Calculated properties

| Formula | Space group | Functional | Remark | Computed electronic band gap [eV] |
|---|---|---|---|---|
| monoclinic Pb4Sn4Se2Te3S3 | Pm | r²SCANh | doubtful | 0.4 |